DFT results

## Ge5SSe3Te (space group R3m, #160)
PET-OMAD-S (machine-learned potential) results
volume of the conventional unit cell (hexagonal axes): 668.1 Å³
number of atoms in the cell: 30